Q: What does HSE06 give for Cs2ZrBr4F2 (C2/m)?
A: The calculated E_gap is 4.2 eV.

Q: What does DD-RSH-CAM give for In3AlAs4 (P3m1) (+0.75% biaxial strain in the (0001) plane)?
A: The calculated E_gap is 0.8 eV.

Task: estimate the r2SCAN result for W3MoC2Si2 (P3m1).
Answer: calculated E_gap 0.0 eV

Task: estimate the HSE06 result for Ga4SbAs2P (Pmn21).
Answer: calculated E_gap 1.4 eV

Q: What does TASK give for InCdF3 (Pm-3m) (on the lattice of InZnF3)?
A: The calculated E_gap is 4.3 eV.

Q: What does HSE06 give for Li10B14O25Cl2 (F23)?
A: The calculated E_gap is 8.3 eV.

Task: estimate the evGW0@r²SCAN result for ZrSnO4 (I41md).
Answer: calculated E_gap 4.4 eV

Q: What does HSE06 give for ZrPd5Ge (P4/mmm)?
A: The calculated E_gap is 0.0 eV.

Task: estimate the r2SCAN result for CuPN2 (I-42d).
Answer: calculated E_gap 2.2 eV

Task: estimate the HSE06 result for CrSI (Pmmn).
Answer: calculated E_gap 1.4 eV

Q: What does r²SCAN+rVV10 give for CsAg2Cd4 (I4/mcm)?
A: The calculated E_gap is 0.0 eV.

Task: estimate the HSE06 result for Ba2YF7 (Pnma).
Answer: calculated E_gap 8.3 eV

Q: What does HSE06 give for CaSc2Te4 (I422)?
A: The calculated E_gap is 1.6 eV.

Q: What does B3LYP give for YScVAsO8 (I-4m2)?
A: The calculated E_gap is 5.3 eV.

Task: estimate the HSE06 result for CsMgScBr6 (P312).
Answer: calculated E_gap 4.7 eV

Task: estimate the HSE06 result for alpha-Sr3(PO4)2.
Answer: calculated E_gap 7.4 eV

Q: What does HSE06 give for Ca3Bi2O (Pbam)?
A: The calculated E_gap is 0.0 eV.

As measured, CdSnP2 (chalcopyrite, I-42d) has a band gap of 1.17 eV (direct, lowest interband transition A).
Q: What does PBEsol0 give for CdSnP2 (P-4m2)?
A: The calculated E_gap is 1.2 eV.

Task: estimate the revM11 result for C2H8MnN2O4Te2 (P21/c) (P = 8 GPa).
Answer: calculated E_gap 7.8 eV

Task: estimate the HSE06 result for BaNiPdP4 (I-4m2).
Answer: calculated E_gap 0.0 eV

Q: What does HSE06 give for RbPdI2Br6 (P1)?
A: The calculated E_gap is 1.1 eV.

Q: What does HSE06 give for MnRh2S4 (Fd-3m)?
A: The calculated E_gap is 1.9 eV.

In experiments on Lu2O3 (Ia-3), the band gap is 5.8 eV (cubic).
Task: estimate the r2SCAN result for cubic Lu2O3.
Answer: calculated E_gap 4.1 eV

Task: estimate the HSE06 result for In3Al2NP4 (R3m).
Answer: calculated E_gap 0.4 eV